Simulation summary

P-3m1 BaMg2As2(0001) on P63mc ZnO(11-20)
functional: r²SCAN+rVV10 with HSE06 band edges
valence offset (film less substrate): 1.73 eV
conduction offset (film less substrate): 0.78 eV

hexagonal Ta<sub>3</sub>GaC<sub>2</sub> [P6<sub>3</sub>/mmc, hexagonal]
functional: r2SCAN meta-GGA
bulk modulus: 244 GPa

CaCuZnSn2 [I-4m2]
functional: r2SCAN meta-GGA
absorption of a small sphere in water (400 to 700 nm): 11 μm²/μm³
absorption of a small sphere in water (700 to 1350 nm): 7.7 μm²/μm³

orthorhombic Hg<sub>2</sub>CdZnS<sub>4</sub> [Pmn2<sub>1</sub>, orthorhombic]
functional: r²SCAN+rVV10
calculated band gap: 0.8 eV